Q: What does r²SCAN give for Ti9O2N4 (P-3c1)?
A: The magnetization M is 0.00 Bohr magnetons per atom.

Q: What does r²SCAN give for AgVOF4 (P21/c)?
A: The distance to the convex hull is 0.0 meV per atom, the cohesive energy per atom is 4.45 eV/atom and the ρ is 4.56 g/cc.

Task: estimate the r2SCAN with the gap of HSE06, with independent particles result for K4ZnW3O12 (P-1).
Answer: maximum principal index of refraction at λ = 633 nm 1.74

Task: estimate the r2SCAN+rVV10 result for Na2USe3 (C2/m) (remark: the magnetic order is undecided).
Answer: highest magnetic moment on any atom 2.04 μB, spontaneous magnetization 0.00 T and energy by which FM order is favored over the best competing order -1 meV per magnetic atom

Task: estimate the HSE06 + spin-orbit coupling result for BaAg2SiSeS3 (P1).
Answer: Seebeck coefficient α at 900 K without doping -234 μV/K

Q: What does diffusion Monte Carlo on cohesion (with LDA's fixed nodes, against r2SCAN) give for MgAl2SiC3 (Pnma)?
A: The diffusion Monte Carlo correction to the cohesive energy is -0.07 eV/atom.

Q: What does r2SCAN + spin-orbit coupling give for free holes in CaMg2Bi2 (P-3m1) (remark: The undoped crystal's own electrons and holes change the coefficient by 10 μV/K or more up to 10¹⁸ per cm³ at 600 K and up to 10¹⁹ at 900 K, and the second set's often at heavier doping and lower temperature too. Those values hang on the gap, and on giving electrons and holes the same relaxation time. r2SCAN usually makes a gap too narrow. HSE06 gives these bands a gap of 0.51 eV)?
A: The highest power factor normalised by the relaxation time at 300 K with a Seebeck coefficient of magnitude no less than 100 microvolts per K is 3.2 ×10¹⁰ W/(m K² s).

Task: estimate the r²SCAN result for Mn3Ir (Pmmn).
Answer: Mn 3d projected DOS at the Fermi level (states/eV per Mn atom) 0.39 and Ir 5d projected DOS at the Fermi level (states/eV per Ir atom) 0.35

Task: estimate the r²SCAN result for CaPd3In2 (P63/mmc).
Answer: Ca 3d projected DOS at the Fermi level (states/eV per Ca atom) 0.28, Pd 4d projected DOS at the Fermi level (states/eV per Pd atom) 0.20, In 5s projected DOS at the Fermi level (states/eV per In atom) 0.077 and In 5p projected DOS at the Fermi level (states/eV per In atom) 0.49

Q: What does r2SCAN+U give for helvine (Be3Mn4Si3O12S)?
A: The vibrational free energy at 50 K is 89 meV per atom, the vibrational free energy at 100 K is 88 meV per atom, the vibrational free energy at 200 K is 81 meV per atom, the vibrational free energy at 298 K is 68 meV per atom, the vibrational free energy at 600 K is -3 meV per atom and the vibrational free energy at 1000 K is -149 meV per atom.

Q: What does r2SCAN+U give for La5Mo2O12 (P1)?
A: The La 5d PDOS per atom integrated over occupied states is 1.1, the occupied La 5d band centre relative to the VBM is -3.36 eV, the La 4f PDOS per atom integrated over occupied states is 0.2, the occupied La 4f band centre relative to the VBM is -2.46 eV, the Mo 4d PDOS per atom integrated over occupied states is 3.6 and the occupied Mo 4d band centre relative to the VBM is -4.33 eV.

Q: What does r²SCAN give for Sc4SnN3 (P63/mmc)?
A: The calculated fundamental gap including spin–orbit effects is 0.00 eV.

Q: What does an optimally tuned hybrid with spin-orbit coupling give for CuGaGeSiAsP3 (P1)?
A: The calculated band gap is 1.34 eV.

Q: What does r2SCAN+U shifted to the HSE06 gap give for Zn2FeTeO6 (P1)?
A: The static refractive index n(0) is 2.05, the optical permittivity ε_opt is 4.18, the 589 nm refractive index is 2.11, the birefringence Δn at long wavelengths is 0.040, the birefringence at a wavelength of 589 nm is 0.056 and the photon energy at which the direct absorption coefficient reaches 1 μm⁻¹ is 2.81 eV.

Task: estimate the r2SCAN+rVV10 result for AgIn5Se4S4 (P-42m) (for T = 300 K).
Answer: median free path ℓ of the phonons that carry heat 21 nm, median vg (heat carriers) 1.4 km s⁻¹ and median heat-carrier lifetime 15 ps

Task: estimate the r²SCAN result for CaAu6Zn2 (P6/mmm).
Answer: DOS at EF with SOC 0.35 per eV per atom